Simulation summary

When Al3C4Hf2 [P63/mmc] is calculated with r²SCAN, the hafnium 5d occupation number per atom is 2.8, the aluminum 3p occupation number per atom is 1.5, the carbon 2p occupation number per atom is 3.7 and the occupied C 2p band centre relative to E_F is -4.07 eV.
We ran r2SCAN+rVV10 on CeCmBr6 [Amm2] and found that its bromine 4p occupation number per atom is 5.3 and its mean energy of the filled bromine 4p states measured from the valence band edge is -3.08 eV.
When HfPdRhSc [F-43m] is calculated with r²SCAN, the palladium 4d occupation number per atom is 9.2 and the occupied Pd 4d band centre relative to E_F is -4.07 eV.
We ran r2SCAN+rVV10 on Tl2UO2F4 [C2/m] and found that its uranium 5f occupation number per atom is 2.6, its mean energy of the filled uranium 5f states measured from the valence band edge is -1.99 eV, its oxygen 2p occupation number per atom is 4.4, its mean energy of the filled oxygen 2p states measured from the valence band edge is -2.28 eV, its fluorine 2p occupation number per atom is 5.5 and its mean energy of the filled fluorine 2p states measured from the valence band edge is -2.99 eV.